DFT results

Formula  Symmetry  Theory  Remark  Result
Sr2MoO4  Pbca, No. 61  r²SCAN+U  -  total spin moment 0.00 μB per formula unit
CsZr2Cl9  P2/c  r²SCAN+rVV10  -  net magnetic moment 0.00 μB per formula unit
Fe2SbSe  P-6m2, No. 187  r2SCAN  another spin order may be lower  total magnetic moment per formula unit 4.31 μB
CuCoPtNi  Pmmm, No. 47  MS2  another spin order may be lower  magnetic moment 3.04 μB/formula unit
KLaMnO4  P4/nmm, No. 129  r2SCAN  another spin order may be lower  magnetic moment per formula unit 3.00 μB
spinel Ni2GeO4  -  HSE12s  other calculations of this phase find no net moment  net magnetic moment 4.00 μB per formula unit
ScPuO5  C2/c, No. 15  r2SCAN  -  net moment per formula unit 0.00 μB
Hf2GeSiTe2  P-4m2  r2SCAN  -  M_tot 0.00 μB per formula unit
Pt2PdSi  I4/mcm, No. 140  r2SCAN  -  magnetic moment per formula unit 0.00 μB
Hf3Pt3Sb4  I-43d, No. 220  r2SCAN  -  net magnetic moment 0.00 μB/formula unit
K2CuAuCl6  I4/mmm, No. 139  r²SCAN+rVV10  -  total magnetic moment 0.00 μB/formula unit
VNi2  Cmcm, No. 63  PBEsol  -  total spin moment 0.48 μB per formula unit
Dy5Lu3Ir2Ga2  F-43m, No. 216  r2SCAN  4f moments left out  total magnetic moment 0.00 μB/formula unit
TiTaO4  I-4m2  PBEsol  -  total magnetization per formula unit 0.78 μ_B
MnCo5Sb  P4/mmm, No. 123  LDA  doubtful: the cells may be in different spin or electronic states, so their differences needn't come from the stated change  total spin moment 0.39 μB/formula unit
Sr2Cu3O4Br2  I4/mmm, No. 139  r2SCAN  other calculations of this phase find no net moment  net magnetic moment 1.05 μB/formula unit
Na3CeRh2S6  C2/m, No. 12  r2SCAN  -  total magnetic moment per formula unit 0.00 μB
YPd  Pm-3m, No. 221  PBE  -  total spin moment 0.00 μB per formula unit
Sr2Mn2Ni5F18  P-1, No. 2  PBE+U  another spin order may be lower  magnetic moment 4.00 μB/formula unit
Hg2PO3F  P1, No. 1  vdW-DF3-opt2  -  net magnetic moment 0.00 μB per formula unit
VMn5O8  C2/m, No. 12  PBE+U  -  total magnetization per formula unit 5.00 μ_B
Co2(PO4)F  Cc, No. 9  r²SCAN+U  -  net magnetic moment 0.00 μB/formula unit
CaSn3S4  Cmc21, No. 36  r²SCAN+rVV10  -  total magnetic moment 0.00 μB per formula unit
stillwellite-(Ce) (CeSiBO5)  -  HSE06  the magnetic order is undecided  net moment 1.00 μB/formula unit